Calculated properties

- SrLaAgGe (space group F-43m): r²SCAN CIE L* 80, CIELAB a* -5, yellowness (b*) -6, chroma in the CIE L*a*b* colour space 8
- Ca<sub>2</sub>Sc<sub>2</sub>CBi<sub>2</sub> (space group #139): r²SCAN CIE L* 71, CIELAB a* -7, yellowness (b*) 0.00, chroma in the CIE L*a*b* colour space 7
- Sn<sub>2</sub>La (space group #65): r²SCAN CIE L* 78, CIELAB a* 2, yellowness (b*) 0.00, chroma in the CIE L*a*b* colour space 2
- Sn<sub>3</sub>Au<sub>2</sub>PdCa<sub>3</sub> (space group #189): r²SCAN CIE L* 79, CIELAB a* -1, yellowness (b*) 5, chroma in the CIE L*a*b* colour space 5
- BeNbSi (space group #62): r²SCAN CIE L* 77, CIELAB a* 1, yellowness (b*) 3, chroma in the CIE L*a*b* colour space 3
- FeMgBa<sub>2</sub>O<sub>6</sub> (space group #225): r2SCAN+U CIE L* 64, CIELAB a* -9, yellowness (b*) 4, chroma in the CIE L*a*b* colour space 10
- Rh<sub>2</sub>La<sub>2</sub>O<sub>7</sub> (space group #227): r²SCAN CIE L* 58, CIELAB a* -4, yellowness (b*) -8, chroma in the CIE L*a*b* colour space 9
- Cu<sub>2</sub>RhSr (space group #59): r²SCAN CIE L* 78, CIELAB a* -2, yellowness (b*) 1, chroma in the CIE L*a*b* colour space 2
- PdTi<sub>2</sub>ZrN (space group #123): r²SCAN CIE L* 76, CIELAB a* -3, yellowness (b*) -2, chroma in the CIE L*a*b* colour space 4
- Ag<sub>2</sub>Ca (space group #63): r²SCAN CIE L* 90, CIELAB a* -1, yellowness (b*) 4, chroma in the CIE L*a*b* colour space 4
- Pt<sub>4</sub>ZrSc<sub>5</sub> (space group #123): r²SCAN CIE L* 80, CIELAB a* 1, yellowness (b*) 21, chroma in the CIE L*a*b* colour space 21
- Au<sub>2</sub>Sr<sub>3</sub>Sb<sub>2</sub> (space group #12): r2SCAN+rVV10 CIE L* 65, CIELAB a* 1, yellowness (b*) -13, chroma in the CIE L*a*b* colour space 13